* CsAlSi16 (Fd-3m, No. 227), (331)-oriented surface: DFT (r2SCAN) surface energy 1.06 J/m2
* ScZnAl2 (P4/mmm, No. 123), (212)-oriented surface: DFT (r2SCAN) surface energy 1.54 J/m2